DFT results

orthorhombic Ba2BiO5Sc in #36, hole carriers | HSE06+SOC (remark: The holes are so heavy that they may hop rather than move in bands, which the calculation assumes) | Seebeck coefficient at 300 K (doping 1e+18 per cm³) 756 μV/K | Seebeck coefficient at 300 K (doping 1e+19 per cm³) 558 μV/K | Seebeck coefficient at 300 K (doping 1e+20 per cm³) 360 μV/K | Seebeck coefficient at 300 K (doping 1e+21 per cm³) 169 μV/K
hexagonal CaCdPb in #189, hole carriers | r²SCAN+SOC (remark: The undoped crystal's own electrons and holes change the coefficient by 10 μV/K or more up to 10²⁰ per cm³ at 300 K, up to 10²¹ at 600 K and up to 10²¹ at 900 K, and the second set's often at heavier doping and lower temperature too. Those values, of which some even have their sign reversed, hang on the overlap, and on giving electrons and holes the same relaxation time. r2SCAN can close a real gap. HSE06 gives these bands no gap) | Seebeck coefficient at 300 K (doping 1e+18 per cm³) -28 μV/K | Seebeck coefficient at 300 K (doping 1e+19 per cm³) -28 μV/K | Seebeck coefficient at 300 K (doping 1e+20 per cm³) -31 μV/K | Seebeck coefficient at 300 K (doping 1e+21 per cm³) 2 μV/K
TlLuTe2 in R-3m, electrons | HSE06+SOC | Seebeck coefficient at 300 K (doping 1e+18 per cm³) -582 μV/K | Seebeck coefficient at 300 K (doping 1e+19 per cm³) -385 μV/K | Seebeck coefficient at 300 K (doping 1e+20 per cm³) -196 μV/K | Seebeck coefficient at 300 K (doping 1e+21 per cm³) -51 μV/K
orthorhombic AlCl4Cs in #62, hole carriers | HSE06+SOC (remark: The holes are so heavy that they may hop rather than move in bands, which the calculation assumes) | Seebeck coefficient at 300 K (doping 1e+18 per cm³) 711 μV/K | Seebeck coefficient at 300 K (doping 1e+19 per cm³) 512 μV/K | Seebeck coefficient at 300 K (doping 1e+20 per cm³) 314 μV/K | Seebeck coefficient at 300 K (doping 1e+21 per cm³) 118 μV/K
NH4GaF4 in I4/mcm, electrons | HSE06+SOC | Seebeck coefficient at 300 K (doping 1e+18 per cm³) -409 μV/K | Seebeck coefficient at 300 K (doping 1e+19 per cm³) -218 μV/K | Seebeck coefficient at 300 K (doping 1e+20 per cm³) -71 μV/K
BaGe2F6 in C2/c, electrons | HSE06+SOC | Seebeck coefficient at 300 K (doping 1e+18 per cm³) -700 μV/K | Seebeck coefficient at 300 K (doping 1e+19 per cm³) -502 μV/K | Seebeck coefficient at 300 K (doping 1e+20 per cm³) -306 μV/K | Seebeck coefficient at 300 K (doping 1e+21 per cm³) -119 μV/K
MgHg2Se2S in Cmc21, electrons | r²SCAN+SOC (remark: The undoped crystal's own electrons and holes change the coefficient by 10 μV/K or more up to 10¹⁸ per cm³ at 900 K, and the second set's often at heavier doping and lower temperature too. Those values hang on the gap, and on giving electrons and holes the same relaxation time. r2SCAN usually makes a gap too narrow. HSE06 gives these bands a gap of 1.21 eV) | Seebeck coefficient at 300 K (doping 1e+18 per cm³) -214 μV/K | Seebeck coefficient at 300 K (doping 1e+19 per cm³) -74 μV/K | Seebeck coefficient at 300 K (doping 1e+20 per cm³) -23 μV/K
orthorhombic BNa2O3Rb in #59, negative charge carriers (e⁻) | r²SCAN+SOC | Seebeck coefficient at 300 K (doping 1e+18 per cm³) -396 μV/K | Seebeck coefficient at 300 K (doping 1e+19 per cm³) -206 μV/K | Seebeck coefficient at 300 K (doping 1e+20 per cm³) -65 μV/K
rhombohedral BaMgO8Se2 in #148, hole carriers | r²SCAN+SOC (remark: The holes are so heavy that they may hop rather than move in bands, which the calculation assumes) | Seebeck coefficient at 300 K (doping 1e+18 per cm³) 752 μV/K | Seebeck coefficient at 300 K (doping 1e+19 per cm³) 554 μV/K | Seebeck coefficient at 300 K (doping 1e+20 per cm³) 358 μV/K | Seebeck coefficient at 300 K (doping 1e+21 per cm³) 177 μV/K
monoclinic AlBi2O6Sc in #14, hole carriers | HSE06+SOC | Seebeck coefficient at 300 K (doping 1e+18 per cm³) 597 μV/K | Seebeck coefficient at 300 K (doping 1e+19 per cm³) 399 μV/K | Seebeck coefficient at 300 K (doping 1e+20 per cm³) 209 μV/K | Seebeck coefficient at 300 K (doping 1e+21 per cm³) 71 μV/K
orthorhombic CdMgSeTe in #24, negative charge carriers (e⁻) | r²SCAN+SOC | Seebeck coefficient at 300 K (doping 1e+18 per cm³) -274 μV/K | Seebeck coefficient at 300 K (doping 1e+19 per cm³) -107 μV/K | Seebeck coefficient at 300 K (doping 1e+20 per cm³) -29 μV/K
orthorhombic CdGeN2 in #33, negative charge carriers (e⁻) | HSE06+SOC | Seebeck coefficient at 300 K (doping 1e+18 per cm³) -277 μV/K | Seebeck coefficient at 300 K (doping 1e+19 per cm³) -109 μV/K | Seebeck coefficient at 300 K (doping 1e+20 per cm³) -29 μV/K
rhombohedral B2CaO6Zr in #148, negative charge carriers (e⁻) | HSE06+SOC | Seebeck coefficient at 300 K (doping 1e+18 per cm³) -673 μV/K | Seebeck coefficient at 300 K (doping 1e+19 per cm³) -475 μV/K | Seebeck coefficient at 300 K (doping 1e+20 per cm³) -280 μV/K | Seebeck coefficient at 300 K (doping 1e+21 per cm³) -112 μV/K
triclinic La2O9W2, hole carriers | HSE06+SOC | Seebeck coefficient at 300 K (doping 1e+18 per cm³) 658 μV/K | Seebeck coefficient at 300 K (doping 1e+19 per cm³) 460 μV/K | Seebeck coefficient at 300 K (doping 1e+20 per cm³) 264 μV/K | Seebeck coefficient at 300 K (doping 1e+21 per cm³) 80 μV/K
Ba3MoO6 in P21/c, holes | HSE06+SOC (remark: The holes are so heavy that they may hop rather than move in bands, which the calculation assumes) | Seebeck coefficient at 300 K (doping 1e+18 per cm³) 749 μV/K | Seebeck coefficient at 300 K (doping 1e+19 per cm³) 551 μV/K | Seebeck coefficient at 300 K (doping 1e+20 per cm³) 353 μV/K | Seebeck coefficient at 300 K (doping 1e+21 per cm³) 160 μV/K
orthorhombic BaS2Zn in #62, hole carriers | HSE06+SOC | Seebeck coefficient at 300 K (doping 1e+18 per cm³) 515 μV/K | Seebeck coefficient at 300 K (doping 1e+19 per cm³) 319 μV/K | Seebeck coefficient at 300 K (doping 1e+20 per cm³) 143 μV/K | Seebeck coefficient at 300 K (doping 1e+21 per cm³) 39 μV/K